Calculated properties

At the r2SCAN level, CsAlS2 in C2/c shows a conventional cell volume of 501.0 Å³, a number of atoms in the cell of 16 and a volume per atom of 31.31 Å³.
According to r2SCAN, Y3Ga8 in Immm has a conventional cell volume (22 atoms) of 437.6 Å³ and a volume per atom of 19.89 Å³.
At the GFN1-xTB (tight binding) level, InAl3As3Bi in P3m1 shows a conventional cell volume (8 atoms) of 208.5 Å³ and a volume per atom of 26.06 Å³.
At the r2SCAN level, Cs4Ni3RhO8 in Amm2 shows a conventional cell volume (32 atoms) of 714.9 Å³.
At the r2SCAN+rVV10 level, BaSnS2 in Pmn21 shows a conventional cell volume of 227.7 Å³ and a number of atoms in the cell of 8.
At the r2SCAN level, TlAlO3 in P63/mmc shows a conventional cell volume (10 atoms) of 116.3 Å³ and a volume per atom of 11.63 Å³.
According to r2SCAN+D3(BJ), HfW2Se8 in P-3m1 has a conventional cell volume (11 atoms) of 315.1 Å³ and a volume per atom of 28.64 Å³.
At the PBE level, ZnSiTe3 in R3c shows a conventional cell volume (hexagonal axes, Z = 6) of 811.4 Å³.
At the AM05 level, CoGe2 (cobalt digermanide) in P42/mnm shows a conventional cell volume (6 atoms) of 97.39 Å³.
At the LDA level, ordered In0.25Ga0.25Al0.5Sb0.75As0.25 in Cm shows a conventional cell volume of 453.3 Å³ and a number of atoms in the cell of 16.
At the optPBE-vdW level, HgBeP in P63/mmc shows a conventional cell volume of 112.4 Å³ and a number of formula units Z of 2.
At the r2SCANh level, ordered AuGa0.5Al0.5S2 in P2/m shows a conventional cell volume of 157.6 Å³, a number of atoms in the cell of 8 and a volume per atom of 19.70 Å³.
According to HSE06, La2Ni3MnPb4 in P-4m2 (remark: not the ground state) has a conventional cell volume (10 atoms) of 225.3 Å³.
According to PBEsol, HgH2 (mercury dihydride) in P42/mnm has a conventional cell volume (Z = 2) of 87.48 Å³.
According to r2SCAN, ReTcP in Pnma has a conventional cell volume of 161.9 Å³ and a number of formula units Z of 4.
At the r2SCAN level, BaGe2S5 in Cm shows a conventional cell volume (Z = 2) of 399.7 Å³.
At the HSEsol level, MgHgS2 in I-42d shows a conventional cell volume (16 atoms) of 377.1 Å³.
At the r2SCAN+SOC level, La2Ru4ZnSi3 in P-4m2 shows a conventional cell volume (Z = 1) of 177.5 Å³.
At the r2SCAN+rVV10 level, Al7PSb6 in I-4m2 shows a conventional cell volume (Z = 2) of 777.8 Å³.
At the PET-OMat-S (machine-learned potential) level, ZrWN2 in R-3m shows a conventional cell volume (hexagonal axes) of 133.0 Å³ and a number of formula units Z of 3.
According to r2SCAN, Ba2Pd3SiZn4 in C222 has a conventional cell volume of 416.7 Å³ and a number of atoms in the cell of 20.
At the PET-OMat-S (machine-learned potential) level, Ca6SeTeS4 in C2 shows a conventional cell volume (24 atoms) of 609.9 Å³ and a volume per atom of 25.41 Å³.
At the PBEsol level, BaAuAs in P-6m2 shows a conventional cell volume of 79.73 Å³ and a number of atoms in the cell of 3.
At the r2SCAN level, W5CoC6 in P-62m shows a conventional cell volume (Z = 1) of 121.9 Å³ and a volume per atom of 10.16 Å³.
According to r2SCAN+U, DyCoO3 in Pnma has a conventional cell volume of 204.0 Å³, a number of formula units Z of 4 and a volume per atom of 10.20 Å³.
At the r2SCAN+rVV10 level, LaY2Sb3 in P-3m1 shows a conventional cell volume of 187.5 Å³ and a number of atoms in the cell of 6.
According to PBEsol, Mn2P (dimanganese phosphide) in I4/mcm has a conventional cell volume of 126.2 Å³ and a number of atoms in the cell of 12.
According to r2SCAN, TaOF3 (tantalum oxytrifluoride) in Cmcm has a conventional cell volume (20 atoms) of 265.4 Å³.
According to LDA, Sr2PdPtGe6 in Amm2 has a conventional cell volume (20 atoms) of 398.0 Å³.
At the PET-OMAD-S (machine-learned potential) level, ScAlN2 in C2/m shows a conventional cell volume of 157.0 Å³ and a number of formula units Z of 4.
According to r2SCAN+rVV10, CuSbP2 in I-42d has a conventional cell volume (16 atoms) of 335.8 Å³ and a volume per atom of 20.99 Å³.
At the MACE-MPA-0 (machine-learned potential) level, PdCo2 in C2/m shows a conventional cell volume of 151.8 Å³ and a number of atoms in the cell of 12.